Computed values

Formula  Space group  Functional  Result
Hf3 In1 Pd12  P4/mmm  r2SCAN  elastic shear modulus 84.3 GPa; modulus of elasticity 219 GPa; Poisson's ratio (μ) 0.30; crystal density 12.6 g/cc; bulk modulus 184 GPa; elastic anisotropy (universal index) 0.29
As3 Bi1 In4  I-42m  r2SCAN+rVV10  elastic shear modulus 25 GPa; modulus of elasticity 64 GPa